Q: What does r²SCAN give for Cu4Si4Y3 (Immm, orthorhombic)?
A: The total magnetic moment is 0.00 μB/formula unit.

Task: estimate the r2SCAN+rVV10 result for BaIn2Se2Te2 (Pnma, orthorhombic).
Answer: total magnetic moment 0.00 μB/formula unit